Computed values

HSE06 predicts that zirconium tin selenide (ZrSnSe4) in P-3m1 has a net magnetic moment of 0.0 μB per atom. r2SCAN predicts that sodium protactinium hafnium sulfide (Na3PaHf2S6) in C2/m has a mean Bader basin volume (Na) of 8.9 Å³, a mean Bader basin volume (Pa) of 19.9 Å³, a mean Bader basin volume (Hf) of 13.7 Å³ and a mean Bader basin volume (S) of 28.6 Å³. HSE06 predicts that barium iridium oxide (Ba2IrO4) in I4/mmm has a theoretical gap of one spin of 1.03 eV. r2SCAN predicts that SrMoO2N in P4/mmm has a formation energy of -2.1 eV per atom.